Calculated properties

CsTcH8 in Cc was studied in r2SCAN, where its mass density equals 3.47 g/cm3 and its formation energy with respect to competing phases equals 49 meV/atom.
tetragonal TaSiSb in P4/nmm, tetragonal was studied in r2SCAN, where its mass density equals 10.06 g/cm3, its formation energy with respect to competing phases equals 71 meV/atom, its cohesive energy (E_coh) equals 5.34 eV atom⁻¹ and its total DOS at the Fermi energy equals 0.20 per eV per atom.
hexagonal MnFeSi in P-62m, hexagonal was studied in r2SCAN, where its mass density equals 6.37 g/cm3, its formation energy with respect to competing phases equals 12 meV/atom, its cohesive energy (E_coh) equals 4.53 eV atom⁻¹ and its total DOS at the Fermi energy equals 0.52 per eV per atom.
tetragonal ScIn2 in I4_1/amd, tetragonal was studied in r2SCAN, where its mass density equals 6.72 g/cm3, its formation energy with respect to competing phases equals 7 meV/atom, its cohesive energy (E_coh) equals 3.40 eV atom⁻¹ and its total DOS at the Fermi energy equals 0.57 per eV per atom.